Computed values

Crystal & Symmetry & Functional & ε$_1$ at 633 nm & Imaginary permittivity ε″ at 633 nm \\
\hline
Co1 N1 Sr1 & P4$_2$/mmc, #131 & r2SCAN & 16 & 11 \\